First-principles data

At the HSE06 level, LaSbO (space group C2/m, no. 12) shows a calculated band-gap energy (incl. SOC) of 0.00 eV.